Simulation summary

Meep, on r2SCAN predicts that YFeSi (P4/nmm) (gap: HSE06, wavelength: 365, period: 100, width: 30, height: 150) has an extinction ratio of the wire-grid polariser at a wavelength of 365 nm of 18.5 dB and a wire-grid polarizer transmittance at 365 nm of 67 %.